Simulation summary

Cr1 V5 in Cmmm / DFT (r2SCAN) / E_above_hull: 16 meV/atom / cohesive energy (E_coh): 4.46 eV atom⁻¹ / electronic density of states at the Fermi level N(EF): 1.26 per eV per atom / band value of the electronic specific heat coefficient: 17.76 mJ/(mol K²) / density: 6.51 g/cm^3